Simulation summary

At the AM05 level, Mg2SiGeBi4 (space group #82) shows a lowest zone-center optical phonon frequency (negative if imaginary) of 20.98 cm⁻¹.